Crystal & Symmetry & System & experiment & Method & Remark & Result \\
\hline
silver cadmium gallium telluride AgCdGaTe$_3$ & Cm, No. 8 & CB electrons & - & r2SCAN+SOC & The undoped crystal's own electrons and holes change the coefficient by 10 μV/K or more up to 10¹⁸ per cm³ at 600 K and up to 10¹⁹ at 900 K, and the second set's often at heavier doping and lower temperature too. Those values hang on the gap, and on giving electrons and holes the same relaxation time. r2SCAN usually makes a gap too narrow. HSE06 gives these bands a gap of 0.61 eV & Seebeck coefficient S at T = 300 K and doping concentration 1e+18 cm⁻³ -170 uV/K; Seebeck coefficient S at T = 300 K and doping concentration 1e+19 cm⁻³ -73 uV/K; Seebeck coefficient S at T = 300 K and doping concentration 1e+20 cm⁻³ -65 uV/K \\
scandium rhodium antimonide Sc$_3$Rh$_4$Sb & R-3m, No. 166 & - & - & r2SCAN & - & Sc 3d orbital occupancy per atom 1.8; Sc 3d-band center vs. E$_F$ (occupied states) -2.81 eV; Rh 4d orbital occupancy per atom 8.5; Rh 4d-band center vs. E$_F$ (occupied states) -2.90 eV; Sb 5s orbital occupancy per atom 1.5; Sb 5s-band center vs. E$_F$ (occupied states) -10.91 eV \\
K$_2$Zn(H$_2$P$_2$O$_7$)$_2$·2H$_2$O & P-1, No. 2 & zinc self-interstitial & - & HSE06 & further charges may be stable & double donor level (+/2+) above E$_v$ 3.68 eV; double donor level (+/2+) below E$_c$ 3.46 eV; donor level (0/+) above E$_v$ 4.12 eV; donor level (0/+) below E$_c$ 3.02 eV \\
CeYAg$_4$In$_2$ intermetallic & P4/mmm, No. 123 & - & - & PBEsol & doubtful & net magnetic moment μ 0.1 μB per atom \\
rhombohedral Sn$_2$K$_2$O$_3$ & R-3m, No. 166 & - & density = 3.98 g/cm³ (rhombohedral) & r2SCAN & - & E$_{hull}$ 5 meV atom⁻¹; atomisation energy per atom 3.98 eV atom⁻¹; ρ 4.05 g/cc; formation energy E$_f$ calculated with spin–orbit coupling (SOC) -1.580 eV atom⁻¹ \\
Ir$_4$Cu intermetallic & I4/m, No. 87 & - & - & PBEsol+SOC & - & N(E) within ~0.2 eV of E$_F$ 0.938 states/eV per atom \\
lanthanum iridium oxide La$_6$Ir$_2$O & P2$_1$/c, No. 14 & - & - & r2SCAN & - & bulk modulus B 53 GPa \\
cesium rubidium sodium arsenide Cs$_3$RbNa$_2$As$_2$ & P3m1, No. 156 & - & - & r2SCAN+rVV10 & - & ratio of bulk modulus to shear modulus 1.72; longitudinal wave velocity 2.65 km s⁻¹; shear-wave speed c$_s$ 1.52 km s⁻¹; v$_m$ 1.68 km s⁻¹; Debye characteristic temperature 149 K; minimum lattice thermal conductivity κ$_{min}$ 0.28 W m-1 K-1 \\
manganese selenide MnSe & Cmc2$_1$, No. 36 & - & - & B3PW91 & - & maximum atom-resolved spin moment 4.354 Bohr magnetons \\
AlZnPSe & R3m, No. 160 & nitrogen substituting for selenium, at the chemical potential limit most favorable to the defect & - & r2SCAN with HSE06 band edges & - & midgap formation energy 2.06 eV \\
C$_{12}$H$_{20}$N$_2$O$_2$S & P2$_1$, No. 4 & - & - & HSE06 & - & calculated bandgap 5.4 eV \\
WTa$_3$HfB$_5$O$_{20}$ & I4$_1$md, No. 109 & - & - & HSE06 & - & ρ 8.02 g/cc; energy relative to competing phases 31 meV atom⁻¹ \\
Ti$_3$Bi$_6$TeO$_{18}$ & P1, No. 1 & CB electrons & - & r2SCAN+SOC & - & Seebeck coefficient S at T = 600 K and doping concentration 1e+18 cm⁻³ -640 uV/K; Seebeck coefficient S at T = 600 K and doping concentration 1e+19 cm⁻³ -442 uV/K; Seebeck coefficient S at T = 600 K and doping concentration 1e+20 cm⁻³ -247 uV/K; Seebeck coefficient S at T = 600 K and doping concentration 1e+21 cm⁻³ -75 uV/K \\
manganese ruthenium nitride Mn$_3$RuN & Pm-3m, No. 221 & double counting: fixed, bands: r2scan, kelvin: 600 & - & r2SCAN+DMFT at 600 K with a fixed double counting, paramagnetic & - & DMFT-calculated electronic gap of the paramagnet 0.0 eV; maximum persistent local magnetic moment along one axis in the paramagnetic state (DMFT) 2.78 Bohr magnetons; highest DMFT-calculated instantaneous local moment along the quantization axis 3.15 Bohr magnetons \\
Pd4Mg3Al & I4/mmm & - & - & PBEsol & - & c$_{33}$ 124.5 GPa; c$_{44}$ 72.07 GPa; ν$_{VRH}$ 0.384; aggregate compressional wave velocity V$_P$ 4.661 km s⁻¹; transverse sound velocity v$_t$ of the polycrystalline aggregate 2.024 km s⁻¹; Debye temperature Θ$_D$ from the average sound velocity 275.3 K \\
AlZnAsS & R3m, No. 160 & - & - & r2SCAN & - & energy separation between the two highest valence bands 0.00 eV \\
AlNi$_4$PSe$_4$ & R-3m, No. 166 & - & - & r2SCAN+rVV10 & - & heat of formation -0.4 eV atom⁻¹ \\
CsGd(SeO4)2 & P-3 & - & - & r2SCAN shifted to the HSE06 gap & - & ordinary refractive index at 589 nm 1.63; refractive index along the c axis at 589 nm 1.65 \\
Y$_3$Pt$_2$Ga$_7$ intermetallic & Cmmm, No. 65 & - & - & r2SCAN & - & orbital-resolved DOS at E$_F$ for Y 4d (eV⁻¹ per Y atom) 0.53; orbital-resolved DOS at E$_F$ for Pt 5d (eV⁻¹ per Pt atom) 0.22; orbital-resolved DOS at E$_F$ for Ga 4s (eV⁻¹ per Ga atom) 0.032; orbital-resolved DOS at E$_F$ for Ga 4p (eV⁻¹ per Ga atom) 0.27 \\
La4Al2O9 & P21/c & interstitial La & - & DD-RSH-CAM & - & acceptor level (−/0) above E$_v$ 6.58 eV; acceptor level (−/0) below E$_c$ 0.63 eV \\
Al$_2$SnO$_7$B$_2$ & R32, No. 155 & - & - & r2SCAN+SOC & - & magnitude of the valence-band spin splitting 3 meV; conduction-electron spin splitting 0.00 meV \\
bismuth scandium oxide BiScO$_3$ & R3c, No. 161 & - & - & HSE06 & - & calculated minimum vertical gap between the valence and conduction bands 4.30 eV \\
NiRhGaAl intermetallic & Pmmm, No. 47 & - & - & r2SCAN & - & Re ε$_r$ at 633 nm wavelength -0.47; Im(ε) at 633 nm 12 \\
α-MoNiO$_4$ & C2/m, No. 12 & - & - & r2SCAN+U & - & pressure derivative of the band gap -11.2 meV/GPa; calculated slope of E$_g$ versus the natural logarithm of volume 1.52 eV; calculated rate of change of the minimum vertical gap with the natural logarithm of volume 2.30 eV; logarithmic volume derivative of the magnetic moment -0.03; bulk modulus B 136 GPa \\
TbZn & Pm-3m & - & - & r2SCAN & - & bulk modulus B 64 GPa \\
Sn9Si7 & P3m1 & at 6 GPa & - & PBEsol & - & N(E) within ~0.4 eV of E$_F$ 0.174 states/eV per atom \\
barium molybdenum sulfide Ba$_3$MoS$_6$ & C2, No. 5 & - & - & r2SCAN & - & ρ 4.12 g/cc; energy relative to competing phases 78 meV atom⁻¹; atomisation energy per atom 4.63 eV atom⁻¹ \\
SnZn$_2$GeSb$_4$ & I-4, No. 82 & - & - & HSE06 & - & calculated minimum vertical gap between the valence and conduction bands 0.48 eV \\
ThCa$_{26}$C$_{27}$Se$_9$ & P-6m2, No. 187 & - & - & B3LYP & - & calculated band gap with SOC 1.23 eV; ρ 3.09 g/cc; energy relative to competing phases 104 meV atom⁻¹ \\
Sn3Si7 & R3m & - & - & PBEsol & - & cell volume per atom 24 A^3/atom \\
tungsten oxide WO$_3$ & Pbcm, No. 57 & valence-band holes & - & r2SCAN+SOC & - & Seebeck coefficient S at T = 300 K and doping concentration 1e+18 cm⁻³ 665 uV/K; Seebeck coefficient S at T = 300 K and doping concentration 1e+19 cm⁻³ 467 uV/K; Seebeck coefficient S at T = 300 K and doping concentration 1e+20 cm⁻³ 270 uV/K; Seebeck coefficient S at T = 300 K and doping concentration 1e+21 cm⁻³ 95 uV/K \\
amorphous tin-tellurium-selenium (15 at.% Sn, 78 at.% Te and 7 at.% Se) & - & - & - & r2SCAN+rVV10 & a learned potential made the glass; this method failed its lab check; its conductivities tend to be low & κ$_{AF}$ at 300 K 0.144 W m-1 K-1; thermal diffusivity at 300 K 0.125 mm²/s \\